Calculated properties

Mn2 O9 P2 Ra1 [#5] by r²SCAN+U -> μ_0M_s 0.49 T
Y11Al20MoO48 (yttrium aluminum molybdenum oxide) [#22] by r²SCAN0 (remark: the magnetic order is undecided) -> μ_0M_s 0.01 T
hexagonal vanadium disilicide by r2SCAN -> μ_0M_s 0.060 T, degree of spin polarisation at the Fermi energy 16 %
Ce2 Ge1 N5 Ta1 [#36] by r2SCAN -> μ_0M_s 0.075 T, degree of spin polarisation at the Fermi energy 6 %
La4Sn2Sb (lanthanum tin antimonide) [#122] by r2SCAN -> μ_0M_s 0.035 T, degree of spin polarisation at the Fermi energy 29 %
C8H23Cl2N3V [#9] by r²SCAN+rVV10 -> μ_0M_s 0.033 T
Eu2 I1 P1 [#166] by r²SCAN+rVV10 -> μ_0M_s 1.32 T, degree of spin polarisation at the Fermi energy 99 %
Li8Rh4O11 (lithium rhodium oxide) [#1] by r2SCAN -> μ_0M_s 0.22 T, degree of spin polarisation at the Fermi energy -100 %